Sc2CrVO6 [R3, #146]
functional: r2SCAN+U
avg. Bader charge (Sc): 2.10 e
avg. Bader charge (Cr): 1.86 e
avg. Bader charge (V): 1.95 e
avg. Bader charge (O): -1.33 e

ScHfIrPd [F-43m, #216]
functional: r2SCAN
avg. Bader charge (Sc): 1.62 e
avg. Bader charge (Hf): 1.71 e
avg. Bader charge (Ir): -2.14 e
avg. Bader charge (Pd): -1.19 e

NaGaSiO4 [P63, #173]
functional: r2SCAN
avg. Bader charge (Na): 0.90 e
avg. Bader charge (Ga): 1.99 e
avg. Bader charge (Si): 3.32 e
avg. Bader charge (O): -1.55 e

NbCuIn [I4mm, #107]
functional: r2SCAN
avg. Bader charge (Nb): 0.66 e
avg. Bader charge (Cu): -0.53 e
avg. Bader charge (In): -0.13 e

SnGe [P63mc]
functional: r2SCAN
avg. Bader charge (Sn): 0.38 e
avg. Bader charge (Ge): -0.38 e

Mn2NiSb6 [P-31m, #162]
functional: r2SCAN
avg. Bader charge (Mn): 0.49 e
avg. Bader charge (Ni): -0.16 e
avg. Bader charge (Sb): -0.14 e

Sr12Pd6In [Im-3, #204]
functional: r2SCAN
avg. Bader charge (Sr): 1.14 e
avg. Bader charge (Pd): -1.69 e
avg. Bader charge (In): -2.50 e

MgF2·2H2O [C2/m, #12]
functional: r2SCAN+rVV10
avg. Bader charge (Mg): 1.79 e
avg. Bader charge (O): -1.31 e
avg. Bader charge (H): 0.65 e
avg. Bader charge (F): -0.88 e

Sc6RhAl3 [P21/m, #11]
functional: r2SCAN
avg. Bader charge (Sc): 1.27 e
avg. Bader charge (Rh): -2.60 e
avg. Bader charge (Al): -1.67 e

TaNiSe3 [Ama2]
functional: r2SCAN+rVV10
avg. Bader charge (Ni): 0.23 e
avg. Bader charge (Ta): 1.77 e
avg. Bader charge (Se): -0.66 e

YCu2Zn2 [I4/mmm]
functional: r2SCAN
avg. Bader charge (Y): 1.74 e
avg. Bader charge (Cu): -0.75 e
avg. Bader charge (Zn): -0.12 e

C5H7AgO2 [P21/c, #14]
functional: r2SCAN+rVV10
avg. Bader charge (Ag): 0.66 e
avg. Bader charge (H): 0.04 e
avg. Bader charge (C): 0.30 e
avg. Bader charge (O): -1.23 e

Fr2TlCrF6 [Fm-3m, #225]
functional: r2SCAN+U
avg. Bader charge (Fr): 0.93 e
avg. Bader charge (Tl): 0.88 e
avg. Bader charge (Cr): 2.04 e
avg. Bader charge (F): -0.80 e

Hf6AlSn [P4/mmm, #123]
functional: r2SCAN
avg. Bader charge (Hf): 0.41 e
avg. Bader charge (Al): -0.94 e
avg. Bader charge (Sn): -1.51 e

RhPtSn [P63/mmc]
functional: r2SCAN
avg. Bader charge (Rh): -0.45 e
avg. Bader charge (Pt): -0.54 e
avg. Bader charge (Sn): 0.98 e

Zr3NiPd3As4 [Pm, #6]
functional: r2SCAN
avg. Bader charge (Zr): 1.66 e
avg. Bader charge (Ni): -0.08 e
avg. Bader charge (Pd): -0.51 e
avg. Bader charge (As): -0.84 e

Sr2Sn [Fm-3m]
functional: r2SCAN
avg. Bader charge (Sr): 1.31 e
avg. Bader charge (Sn): -2.63 e

NbWMo3 [C2/m, #12]
functional: r2SCAN
avg. Bader charge (Nb): 0.54 e
avg. Bader charge (W): -0.27 e
avg. Bader charge (Mo): -0.09 e

DyMoO4F [P21/c]
functional: r2SCAN
avg. Bader charge (Dy): 2.33 e
avg. Bader charge (Mo): 2.77 e
avg. Bader charge (O): -1.08 e
avg. Bader charge (F): -0.80 e

ordered AuIn0.5Ga0.5 [P21/m, #11]
functional: r2SCAN
avg. Bader charge (Au): -0.73 e
avg. Bader charge (In): 0.76 e
avg. Bader charge (Ga): 0.69 e

In6Ga [C2/m, #12]
functional: r2SCAN
avg. Bader charge (In): 0.03 e
avg. Bader charge (Ga): -0.18 e

Na2NiOsO6 [P21/c, #14]
functional: r2SCAN+U
avg. Bader charge (Na): 0.89 e
avg. Bader charge (Ni): 1.45 e
avg. Bader charge (Os): 2.96 e
avg. Bader charge (O): -1.03 e

ScPd8Te2 [Immm, #71]
functional: r2SCAN
avg. Bader charge (Sc): 1.68 e
avg. Bader charge (Pd): -0.28 e
avg. Bader charge (Te): 0.27 e

Ag7Te3S [Cm, #8]
functional: r2SCAN
avg. Bader charge (Ag): 0.23 e
avg. Bader charge (Te): -0.29 e
avg. Bader charge (S): -0.75 e